Calculated properties

DFT (r2SCAN) run on Ti5Ir4Pt (space group P4/mmm, No. 123) finished: net moment = 0.00 μB per formula unit
HSE06+D3 run on AgAsO3 (space group R-3) finished: magnetic moment = 0.00 μB/formula unit
DFT (r2SCAN) run on CuPS (space group Imm2) finished: net moment = 0.00 μB/formula unit
rVV10 run on FeNb2Te3S3 (space group Cm, No. 8) (remark: another spin order may be lower) finished: net moment per formula unit = 2.18 μB
DFT (r2SCAN) run on Ce2Ni2Sn (space group Immm, No. 71) finished: magnetic moment per formula unit = 1.53 μB
DFT (r2SCAN) run on Pd5Au (space group Cmmm) finished: net moment = 1.27 μB per formula unit
hybrid DFT (HSE06) run on InAlO3 (space group R-3, No. 148) finished: magnetic moment = 0.00 μB/formula unit
DFT (r2SCAN) run on elpasolite Rb2KGaF6 (space group Fm-3m) finished: magnetic moment per formula unit = 0.00 μB
DFT (PBE) run on Ti2Ni3Si (space group P63/mmc) finished: net magnetic moment per formula unit = 0.00 μB
r²SCAN+U run on KCr3O4 (space group Pmmm) finished: total spin moment = 0.00 μB/formula unit
DFT (PBE) run on CoCu (space group P-6m2, No. 187) (remark: doubtful) finished: total spin moment = 1.68 μB per formula unit
DFT (r2SCAN) run on Rb2BeSiO4 (space group C2, No. 5) finished: net moment per formula unit = 0.00 μB
DFT (PBE) run on CuCo2Ni (space group P3m1) (remark: another spin order may be lower) finished: magnetic moment per formula unit = 3.66 μB
r²SCAN+rVV10 run on InSn2Cl5 (space group Aea2, No. 41) finished: total magnetic moment per formula unit = 0.00 μB
DFT (r2SCAN) run on Ta3GaN (space group Pm-3m, No. 221) finished: magnetic moment = 0.00 μB/formula unit
DFT (r2SCAN) run on Ba5Tl5Pb (space group P-6m2) finished: magnetic moment = 0.00 μB/formula unit